| Crystal | Symmetry | System | Theory | Remark | Result |
|---|---|---|---|---|---|
| Y3CuS2 | Immm | - | DFT (r2SCAN) | metallic, and in good metals electrons carry most of the heat | bulk over shear modulus 1.94; longitudinal sound speed 5.30 km/s; transverse sound speed 2.93 km/s; mean sound speed 3.26 km/s; Debye temperature 347 K; minimum lattice thermal conductivity 0.79 W/(m K) |
| Li3Ni2Co2O8 | P-1 | - | r2SCAN+U | - | energy above hull 63 meV/atom; density 4.80 g/cm³ |
| SrO(100) (Fm3̄m) on top of Ba₄Sb₂O(001) (I4/mmm), lattice match 2 | - | - | r2SCAN+rVV10 | - | work of separation 0.497 J/m²; shortest distance across 2.62 Å; interface dipole -1.33 eV |
| BaB₄O₆F₂ | Cc | - | DFT (r2SCAN) | - | electron density of states mass 0.72 m_e; effective density of conduction states at 300 K 1.5e+19 per cm³; distance to the next conduction band 1.17 eV; hole mass 23 m_e; hole density of states mass 17 m_e; effective density of valence states at 300 K 1.8e+21 per cm³ |
| KIn₄ | I4/mmm | - | DFT-PBEsol | - | lowest optical phonon at the zone centre (negative if imaginary) 37.85 cm⁻¹; resistivity from phonons at 300 K (in the basal plane) 14.72 μΩ cm; resistivity from phonons at 300 K (along c) 46.86 μΩ cm; electron-phonon coupling constant λ 0.368; electrons' mean free path at 300 K 12.08 nm |
| KCaBiI₆ | P312 | - | DFT-PBEsol | - | bulk modulus 10 GPa |
| In₅GaAs₃Sb₃ | Pmm2 | - | LAK | doubtful | extinction coefficient at 589 nm 0.844 |
| a-SiO2-B2O3-Al2O3 (molar ratio 52.9:25.7:21.3) | - | - | r2SCAN+rVV10 | a learned potential made the glass | longitudinal speed of sound 5.64 km/s; transverse speed of sound 3.28 km/s |
| C14H13N5OZn | P-1 | - | r2SCAN+rVV10 | - | elastic constant (C45) -0.7 GPa; elastic constant (C46) -1.6 GPa; elastic constant (C56) -0.1 GPa |
| Ge₃SiO₈ | P3₂21 | Ge 3d core level, reference: germanium, in space group 227 | DFT (r2SCAN) | - | binding energy from the valence band top 28.57 eV; binding energy shift -0.79 eV; initial state part of the shift -2.28 eV; screening part of the shift 1.49 eV |
| TlSH | Cmcm | - | DFT (r2SCAN) | - | field gradient Vzz (Tl) 11.0 ×10²¹ V/m²; field gradient's asymmetry (Tl) 0.10; field gradient Vzz (H) 2.18 ×10²¹ V/m²; field gradient's asymmetry (H) 0.02; quadrupole coupling size (H) 0.151 MHz; highest NQR line (H) 0.114 MHz |
| Zr₂Cu | I4/mmm | - | DFT (r2SCAN) | - | mean Bader charge (Cu) -1.25 e |
| CH₄N₃Rb | Pnma | - | r2SCAN+rVV10 | - | elastic constant (C44) 6.7 GPa; elastic constant (C55) 23.0 GPa; elastic constant (C66) 12.7 GPa |
| Ca₂Ta₂O₇ | C2/m | (021) face, terminated by O over O, from the bulk band edges | DFT (r2SCAN) | - | surface ionization energy 7.98 eV |
| C₁₀H₈N₁₄O₁₀ | P1̄ | - | r2SCAN with spin–orbit coupling | - | valence spin splitting 0.00 meV; valence spin splitting coefficient α 0.00 eV Å; conduction spin splitting 0.00 meV; conduction spin splitting coefficient α 0.00 eV Å |
| Na₄IrO₅ | I4 | - | DFT (r2SCAN) | - | energy above hull 75 meV/atom; cohesive energy 3.96 eV/atom; density 4.93 g/cm³; formation energy with spin-orbit coupling -1.404 eV/atom |